1. Hg4I [#12]: r2SCAN+rVV10 lightness (L*) 71, CIE 1976 a* coordinate 0.00, b* -6, chroma C* 6
2. Fe4CoGa4 [I4/mmm]: r2SCAN shear modulus 54 GPa, modulus of elasticity in tension 143 GPa